DFT results

We ran r2SCAN meta-GGA on HfZrMoAu (P4mm, tetragonal) and found that its ρλ product along the least favorable axis is 10.9 ×10⁻¹⁶ Ω m².
We ran r2SCAN with HSE06 band edges on a S(i) center in YPS4 (I4_1/acd, tetragonal) (under the most favorable growth conditions for the defect) (remark: further charges may be stable) and found that its formation energy (EF = Eg/2) is 1.36 eV.